DFT results

Compound & Symmetry & Functional & Remark & Result \\
\hline
Li₃Br₂Cl & #164 & r²SCAN & - & total magnetic moment 0.00 μB/formula unit \\
Cs₄MgZnO₄ & #23 & r²SCAN & - & net magnetic moment 0.00 μB/formula unit \\
SnIF & #4 & r²SCAN & - & total spin moment per formula unit 0.00 μB \\
wurtzite beryllium sulfide & #186 & HSE06 & - & total magnetic moment per formula unit 0.00 μB \\
ZnGaON & #26 & r2SCAN+rVV10 & - & total spin moment 0.00 μB per formula unit \\
CsKPtTe₂S & #11 & r2SCAN+rVV10 & - & total magnetic moment 0.00 μB per formula unit \\
Sr2Pr5Pt7 & Pnma & r2SCAN+rVV10 & 4f moments left out & total spin moment 0.00 μB per formula unit \\
Cs2AgScCl6 & Fm-3m & GGA-PBE & - & net magnetic moment 0.00 μB per formula unit \\